DFT results

* CsSbCl6 [R-3, no. 148]: GGA-PBE conventional cell volume (hexagonal axes) 834.7 Å³, number of formula units Z 3
* Mo3Ir2 [P4/mmm, no. 123]: GGA-PBEsol unit cell volume 147.8 Å³, number of atoms in the cell 10